- KHgMnBr6 (P-31c, No. 163): r2SCAN+U+rVV10 site moments (Mn) 4.23 μB, site moments (Br) -0.06 μB
- perovskite BiInO3 (Pna21, No. 33): r2SCAN meta-GGA calculated non-polar reference's band gap 3.00 eV
- Cs2CrCl6 (P63mc, No. 186): r2SCAN+U+rVV10 Curie temperature 9.3 K, mean field temperature 12 K, Curie Weiss temperature 12 K, magnon bandwidth 4.4 meV, spin wave stiffness 25 meV Å², exchange stiffness 0.08 pJ/m
- LaCuSnSe3 (Cmcm): r2SCAN+rVV10 energy above hull 103 meV/atom, cohesive energy 4.43 eV/atom, density 6.10 g/cm³, formation energy with spin-orbit coupling -1.102 eV/atom
- Y8GeP3Te3 (R-3m, No. 166): r2SCAN+rVV10 band centre from the Fermi level (filled shells, P 3p) -3.28 eV, electrons per atom (filled shells, Te 5s) 1.6, band centre from the Fermi level (filled shells, Te 5s) -12.35 eV, electrons per atom (filled shells, Te 5p) 4.5, band centre from the Fermi level (filled shells, Te 5p) -3.97 eV
- BaSc2Si3O10 (P21/m, No. 11), Mg_Sc: r2SCAN with HSE06 band edges emission width at 300 K (electron capture at charge 0) 0.71 eV
- CH5ClN6 (P21/c): r2SCAN+rVV10 mean Bader basin volume (C) 5.2 Å³, mean Bader basin volume (H) 2.5 Å³, mean Bader basin volume (N) 13.1 Å³, mean Bader basin volume (Cl) 35.5 Å³
- Cu2IrAg (Pmmm, No. 47): DFT (PBEsol) Poisson's ratio (Hill average) 0.357, longitudinal speed of sound in a polycrystal 4.407 km/s, transverse speed of sound in a polycrystal 2.078 km/s, elastic Debye temperature 292.6 K